Simulation summary

Sc2TeSe (P6_3/mmc, no. 194) | PET-OMat-S (machine-learned potential) | unit cell volume: 182.3 Å³ | number of formula units Z: 2 | volume per atom: 22.78 Å³
NaS (Immm) | PBEsol+D3 | volume of the unit cell: 177.4 Å³ | number of atoms in the cell: 8 | volume per atom: 22.17 Å³
BiIr2O6 (P-31m, no. 162) | DFT (r2SCAN) | conventional cell volume (9 atoms): 115.6 Å³ | volume per atom: 12.84 Å³
Al | EAM (force field) | conventional cell volume: 65.55 Å³ | number of atoms in the cell: 4
Pt2Cu (Fd-3m, no. 227) | r²SCAN+SOC | unit-cell volume: 387.9 Å³ | number of formula units Z: 8
cubic perovskite CsSnI3 | DFT (PBEsol) | volume of the unit cell (5 atoms): 233.6 Å³
Sc6GeP2S3 (C2/m) | DFT (r2SCAN) | conventional cell volume: 448.6 Å³ | number of atoms in the cell: 24
LiAuCl2 (Amm2, no. 38) | DFT (PBEsol) | cell volume V (Z = 2): 160.8 Å³ | volume per atom: 20.10 Å³
RbLiCdTe2 (I-4m2, no. 119) | MS-PBEl | unit cell volume: 340.5 Å³ | number of atoms in the cell: 10 | volume per atom: 34.05 Å³
Li2FeC2O6 (P2_1/c, no. 14) | PBE+U | unit cell volume: 294.1 Å³ | number of formula units Z: 2
ZrSe3 (P2_1/m, no. 11) | r²SCAN+rVV10 | unit cell volume (8 atoms): 192.6 Å³
Sn3Si3N8 (Pm, no. 6) | DFT (PBEsol) | volume of the conventional unit cell: 185.3 Å³ | number of formula units Z: 1
AgCu3F7 (P-1, no. 2) | DFT (r2SCAN) | cell volume: 139.5 Å³ | number of formula units Z: 1
IrTeI (F-43m, no. 216) | r²SCAN+rVV10 | conventional cell volume (48 atoms): 1409 Å³
TiZrSSe3 (P1, no. 1) | rVV10 | volume of the unit cell: 141.8 Å³ | number of formula units Z: 1
ZrSb2O6F2 (P-3m1, no. 164) | SevenNet-0+D3(BJ) (machine-learned potential) | unit cell volume (Z = 1): 162.8 Å³
RbLiTcCl6 (P-31c, no. 163) | r²SCAN+rVV10 | unit cell volume (Z = 2): 504.9 Å³ | volume per atom: 28.05 Å³
ScPtBe (P6_3/mmc, no. 194) | DFT (r2SCAN) | volume of the conventional unit cell (6 atoms): 93.06 Å³
WMo3S2Se6 (P-6m2, no. 187) | r²SCAN+D3(BJ) | unit cell volume: 237.5 Å³ | number of formula units Z: 1
Mo3P (I-42m, no. 121) | DFT (r2SCAN) | conventional cell volume: 462.4 Å³ | number of formula units Z: 8
In5GaAs6 (Cm, no. 8) | PET-MAD-S 1.6 (machine-learned potential) | conventional cell volume (24 atoms): 657.9 Å³
Ta2ZrCN2 (P3m1, no. 156) | OFR2 | cell volume: 67.44 Å³ | number of atoms in the cell: 6
Ti5AlC2 (P-6m2) | PET-OMAD-S (machine-learned potential) | unit-cell volume: 109.9 Å³ | number of atoms in the cell: 8
AgGaTe2 (I-42d) | PBE0 | cell volume V (Z = 4): 493.0 Å³ | volume per atom: 30.81 Å³
Hg2Zn3S4Se (I-4m2) | DFT (r2SCAN) | conventional cell volume: 450.9 Å³ | number of formula units Z: 2 | volume per atom: 22.55 Å³
CsCl-type ScAg | hybrid DFT (HSE06) | volume of the conventional unit cell: 40.38 Å³ | number of formula units Z: 1
AgInGeS4 (I-4, no. 82) | r²SCAN+rVV10 | unit-cell volume (Z = 2): 319.9 Å³
LaCl (R-3m, no. 166) | DFT (r2SCAN) | unit cell volume (hexagonal axes, 12 atoms): 413.8 Å³
RhSbF8 (C2/m, no. 12) | r²SCAN+rVV10 | cell volume V: 599.6 Å³ | number of formula units Z: 4
TiHfCN (R-3m, no. 166) | DFT (PBEsol) | volume of the unit cell (hexagonal axes, 24 atoms): 258.2 Å³ | volume per atom: 10.76 Å³
HfMoTiN3 (Imm2) | DFT (PBE) | cell volume (12 atoms): 126.7 Å³
CrTi2O7 (P-3, no. 147) | r²SCAN+rVV10 | conventional cell volume: 237.8 Å³ | number of atoms in the cell: 20 | volume per atom: 11.89 Å³